First-principles data

* AsITe (space group P$\bar{3}$m1): r2SCAN+rVV10 volume of the conventional unit cell (Z = 2) 192.7 Å³, volume per atom 32.11 Å³
* MoTa$_2$Ti (space group P4/mmm): r2SCAN unit cell volume (4 atoms) 68.56 Å³
* CuAl2O4 (space group Fd-3m): r2SCAN+U unit cell volume (56 atoms) 523.0 Å³
* BaCu2B2 (space group I4/mmm): MACE-MPA-0 (machine-learned potential) unit cell volume (Z = 2) 166.2 Å³
* HgSe$_2$Zn (space group P3m1): r2SCAN unit cell volume 520.9 Å³, number of formula units Z 5
* AuInPd$_3$ (space group Cm): SevenNet-l3i5 (machine-learned potential) volume of the conventional unit cell (10 atoms) 172.0 Å³
* alpha-F$_3$Ga: PBE cell volume V (hexagonal axes, 24 atoms) 300.3 Å³, volume per atom 12.51 Å³
* GeSi$_7$Zr$_8$ (space group C2/m): PET-MAD-S 1.6 (machine-learned potential) unit cell volume 596.5 Å³, number of atoms in the cell 32, volume per atom 18.64 Å³
* Zn2ZrTiTe6 (space group Pmn21): r2SCAN+rVV10 volume of the conventional unit cell (40 atoms) 1146 Å³
* TaW$_3$ (space group P2/m): r2SCAN unit cell volume 65.24 Å³, number of formula units Z 1
* F$_4$KSb (space group C2): PBEsol cell volume (12 atoms) 214.6 Å³, volume per atom 17.88 Å³
* GaHf$_2$Ni$_2$Sb (space group I$\bar{4}$2d): SevenNet-l3i5 (machine-learned potential) volume of the conventional unit cell (Z = 4) 439.4 Å³
* PtAg (space group R-3m): PET-MAD-S 1.6 (machine-learned potential) unit cell volume (hexagonal axes, 12 atoms) 193.7 Å³
* CsMoO$_6$Te (space group P312): r2SCAN volume of the conventional unit cell (Z = 1) 163.6 Å³
* Hg$_3$Pb$_3$Se$_5$Te (space group P3m1): PBEsol unit cell volume (12 atoms) 412.9 Å³
* Cd$_4$CeLiP$_7$Sr$_4$ (space group R3m): r2SCAN unit cell volume (hexagonal axes, Z = 3) 1242 Å³, volume per atom 24.36 Å³
* hexagonal Na$_3$Sb: LDA unit cell volume (Z = 2) 217.6 Å³
* Pt4CuAl10 (space group I4/mmm): PBE volume of the conventional unit cell 517.6 Å³, number of formula units Z 2, volume per atom 17.25 Å³
* Cd$_4$MgSe$_2$Te$_3$ (space group R3m): PBEsol unit cell volume (hexagonal axes) 947.0 Å³, number of formula units Z 3
* B$_4$CuLu$_2$O$_{10}$ (space group P2$_1$/c): r2SCAN unit-cell volume 300.2 Å³, number of atoms in the cell 34
* S$_2$Se$_4$Sn$_3$ (space group P$\bar{3}$m1): PBE+D3(BJ) volume of the unit cell (9 atoms) 220.8 Å³, volume per atom 24.53 Å³
* Ca$_2$O$_7$Ru$_2$ (space group Fd$\bar{3}$m): r2SCAN conventional cell volume 1060 Å³, number of formula units Z 8, volume per atom 12.05 Å³
* AgMgTe$_2$ (space group Amm2): PET-MAD-S 1.6 (machine-learned potential) conventional cell volume (Z = 2) 220.3 Å³
* GaPt$_2$ (space group Fm$\bar{3}$m): r2SCAN volume of the unit cell (12 atoms) 197.8 Å³